Simulation summary

| crystal | symmetry | method | result |
|---|---|---|---|
| monoclinic Mn2Co | C2/m, #12 | DFT-r2SCAN | C11 176 GPa; C12 78.2 GPa; C13 87.8 GPa; C22 256 GPa; C23 2.3 GPa; C33 266 GPa |
| monoclinic lanthanum calcium oxyborate | Cm, #8 | DFT-r2SCAN | C44 33.0 GPa; C55 40.3 GPa; C66 48.8 GPa; C15 -2.1 GPa; C25 1.0 GPa; C35 5.6 GPa |